Computed values

Crystal & Space group & Theory & Result \\
\hline
NaSrAsO4 & Pnma & r2SCAN + spin-orbit coupling & valence-band spin-splitting energy 0.00 meV; valence-band spin-splitting coefficient α 0.00 eV Å; SOC-induced conduction-band spin splitting 0.00 meV; SOC-induced spin-splitting parameter α (conduction band) 0.00 eV Å \\
ilmenite-type CaSnO3(10-14) on top of K3OI(100) & - & r2SCAN+rVV10 with HSE06 band edges & valence band lineup (CaSnO3 measured from K3OI) -1.81 eV; conduction band lineup (CaSnO3 measured from K3OI) 0.641 eV \\
MgZrRhPt & F-43m & DFT-r2SCAN & R(450 nm) 41 %; R(550 nm) 39 %; R(633 nm) 39 %; R(650 nm) 40 % \\
SrCdSb & C2/m & r2SCAN+rVV10 & formation energy -0.81 eV/atom \\